{"compound": "tetragonal Ca2Pd3AlSi4", "space_group": "P-4m2", "method": "r2SCAN", "worst-axis ρ0λ [×10⁻¹⁶ Ω m²]": 22.1}
{"compound": "tetragonal La2Pt3AlGe4", "space_group": "P-4m2", "method": "r2SCAN", "worst-axis ρ0λ [×10⁻¹⁶ Ω m²]": 32.4}
{"compound": "monoclinic Pd8Pt2In", "space_group": "C2/m", "method": "r2SCAN", "worst-axis ρ0λ [×10⁻¹⁶ Ω m²]": 12.0}
{"compound": "Ti2Pd3", "space_group": "C2/m", "method": "r2SCAN", "worst-axis ρ0λ [×10⁻¹⁶ Ω m²]": 19.2, "transport spin polarization [%]": -10}
{"compound": "orthorhombic La3YIn", "space_group": "Cmcm", "method": "r2SCAN", "worst-axis ρ0λ [×10⁻¹⁶ Ω m²]": 20.6}
{"compound": "LaMn6Sn4Ge2", "space_group": "P6/mmm", "method": "r2SCAN", "worst-axis ρ0λ [×10⁻¹⁶ Ω m²]": 20.9, "transport spin polarization [%]": 37}
{"compound": "tetragonal Fe2NbAl", "space_group": "P4/mmm", "method": "r2SCAN", "worst-axis ρ0λ [×10⁻¹⁶ Ω m²]": 24.6}
{"compound": "hexagonal LaRhAs", "space_group": "P63/mmc", "method": "r2SCAN", "worst-axis ρ0λ [×10⁻¹⁶ Ω m²]": 21.1}
{"compound": "orthorhombic Er2Pt", "space_group": "Pnma", "method": "r2SCAN", "worst-axis ρ0λ [×10⁻¹⁶ Ω m²]": 37.2}
{"compound": "monoclinic Mg2ZnGa3", "space_group": "Cm", "method": "r2SCAN", "worst-axis ρ0λ [×10⁻¹⁶ Ω m²]": 22.8}
{"compound": "Y2ScGa2", "space_group": "C2/m", "method": "r2SCAN", "worst-axis ρ0λ [×10⁻¹⁶ Ω m²]": 55.2, "transport spin polarization [%]": 31}
{"compound": "trigonal CaY2Ag3", "space_group": "P-3m1", "method": "r2SCAN", "worst-axis ρ0λ [×10⁻¹⁶ Ω m²]": 19.1}
{"compound": "Ba3Au4P2", "space_group": "C2/m", "method": "r2SCAN+rVV10", "worst-axis ρ0λ [×10⁻¹⁶ Ω m²]": 729}
{"compound": "tetragonal La5Mg4Ga4", "space_group": "I4/m", "method": "r2SCAN", "worst-axis ρ0λ [×10⁻¹⁶ Ω m²]": 35.4, "transport spin polarization [%]": 1}
{"compound": "rhombohedral W2Be17", "space_group": "R-3m", "method": "r2SCAN", "worst-axis ρ0λ [×10⁻¹⁶ Ω m²]": 15.9}
{"compound": "hexagonal Zr3NiRhCuAl3", "space_group": "P-6", "method": "r2SCAN", "worst-axis ρ0λ [×10⁻¹⁶ Ω m²]": 165}